DFT results

Calculations on amorphous Si-Ca-O-N (cation ratio Si:Ca = 62:38, N/(N+O) = 0.43) with r²SCAN+rVV10 (remark: a learned potential made the glass) yield a mass density of 2.903 g/cm³, an E-modulus of 111.891 GPa, a mean cationic coordination number ⟨CN⟩ of 4.802, an average nearest-neighbor bond length of 2.054 Å and an E_form of -2.317 eV/atom.
With optB86b-vdW, we obtain for rhombohedral ThLaN2 (R-3m) a ρ of 9.35 g/cm³, an energy relative to competing phases of -11 meV per atom and an electronic density of states at the Fermi level N(EF) of 0.34 per eV per atom.
Calculations on CsInSb4 (Pnma) with DFT-r2SCAN yield a ρ of 5.21 g/cm³, an energy relative to competing phases of -30 meV per atom and a cohesive energy of the solid of 2.55 eV/atom.
Calculations on monoclinic Ru4BiPb3O13 (Cm) with DFT-r2SCAN yield a ρ of 8.80 g/cm³, a cohesive energy of the solid of 4.71 eV/atom and an electronic density of states at the Fermi level N(EF) of 0.345 per eV per atom.
Calculations on Sc3AsSe6 (C2/c) with r²SCAN+rVV10 yield a ρ of 4.68 g/cm³, an energy relative to competing phases of 25 meV per atom and a cohesive energy of the solid of 4.68 eV/atom.
Calculations on amorphous SiBPOx (Si:B:P = 52:34:14) with r²SCAN+rVV10 (remark: a learned potential made the glass) yield a mass density of 2.206 g/cm³, an E-modulus of 47.014 GPa, a mean cationic coordination number ⟨CN⟩ of 3.682, an average nearest-neighbor bond length of 1.541 Å and an E_form of -2.720 eV/atom.
Calculations on SrAs2O4 (C2/m) with r²SCAN+rVV10 yield a ρ of 4.20 g/cm³.
Calculations on Ag3Sn2Ge3P6 (I-43m) with r²SCAN+rVV10 yield a ρ of 5.55 g/cm³, an energy relative to competing phases of -18 meV per atom and a cohesive energy of the solid of 3.64 eV/atom.
Calculations on tetragonal Ta2HfSb (P42/mmc) with DFT-r2SCAN yield a ρ of 14.35 g/cm³, an energy relative to competing phases of 165 meV per atom, a cohesive energy of the solid of 6.35 eV/atom and an electronic density of states at the Fermi level N(EF) of 0.96 per eV per atom.
Calculations on monoclinic K4Rb4Se3S (Pm) with DFT-HSE06 yield a ρ of 2.978 g/cm³, a nearest-neighbor distance averaged over all atoms of 3.302 Å, a unit-cell parameter a of 8.525 Å, a lattice parameter b of 5.130 Å, a c lattice constant of 9.783 Å and a conventional-cell β of 90.38 degrees.
With r²SCAN+rVV10, we obtain for monoclinic Bi3Ti3Cs (C2/m) a ρ of 7.68 g/cm³, an energy relative to competing phases of -26 meV per atom, a cohesive energy of the solid of 3.70 eV/atom and an electronic density of states at the Fermi level N(EF) of 0.48 per eV per atom.
With DFT-r2SCAN, we obtain for cubic BiPt6Sc12 (Im-3) a ρ of 7.80 g/cm³.
With DFT-r2SCAN, we obtain for hexagonal Sn3CuNb5 (P63/mcm) a ρ of 8.90 g/cm³, an energy relative to competing phases of 3 meV per atom, a cohesive energy of the solid of 5.27 eV/atom and an electronic density of states at the Fermi level N(EF) of 0.50 per eV per atom.
With r²SCAN+rVV10, we obtain for CuZn5S5I (Pmc21) a ρ of 4.55 g/cm³ and a cohesive energy of the solid of 3.24 eV/atom.
Calculations on rhombohedral Y9Ba2P8 (R-3m) with r²SCAN+rVV10 yield a ρ of 4.31 g/cm³, an energy relative to competing phases of 30 meV per atom, a cohesive energy of the solid of 5.35 eV/atom and an electronic density of states at the Fermi level N(EF) of 0.31 per eV per atom.
With DFT-r2SCAN, we obtain for tetragonal Al8Mn4Nb (I4/mmm) a ρ of 4.64 g/cm³, an energy relative to competing phases of 112 meV per atom, a cohesive energy of the solid of 3.95 eV/atom and an electronic density of states at the Fermi level N(EF) of 0.55 per eV per atom.
With DFT-r2SCAN, we obtain for monoclinic ScMnO3 (Cm) a ρ of 4.42 g/cm³ and a cohesive energy of the solid of 6.11 eV/atom. As measured, ScMnO3 (hexagonal, LuMnO3 type, P63cm) has a density of 4.48 g/cm³ (X-ray).
With DFT-r2SCAN, we obtain for amorphous Ni–Si–B (54 at.% Ni, 34 at.% Si and 12 at.% B) (remark: a learned potential made the glass) a mass density of 6.55 g/cm³.
Calculations on orthorhombic FeHf3N (Cmcm) with DFT-r2SCAN yield a ρ of 12.88 g/cm³, an energy relative to competing phases of 32 meV per atom, a cohesive energy of the solid of 6.58 eV/atom and an electronic density of states at the Fermi level N(EF) of 0.57 per eV per atom.
With DFT-r2SCAN, we obtain for tetragonal MoTiZn2N4 (I4/mmm) a ρ of 7.03 g/cm³, an energy relative to competing phases of 325 meV per atom, a cohesive energy of the solid of 4.51 eV/atom and an electronic density of states at the Fermi level N(EF) of 0.28 per eV per atom.
With r²SCAN0, we obtain for cubic TcHf7O16 (Fm-3m) a ρ of 10.57 g/cm³ and an energy relative to competing phases of 131 meV per atom.
Calculations on Ti6ON5 (C2/m) with DFT-r2SCAN yield a ρ of 5.41 g/cm³, an energy relative to competing phases of 3 meV per atom, a cohesive energy of the solid of 6.66 eV/atom and an electronic density of states at the Fermi level N(EF) of 0.49 per eV per atom.
With DFT-r2SCAN, we obtain for orthorhombic AuV2Ti (Ama2) a ρ of 9.47 g/cm³.
Calculations on SrCu4O3 (Cm) with DFT-r2SCAN yield a ρ of 5.82 g/cm³, an energy relative to competing phases of 40 meV per atom, a cohesive energy of the solid of 4.36 eV/atom and an electronic density of states at the Fermi level N(EF) of 0.06 per eV per atom.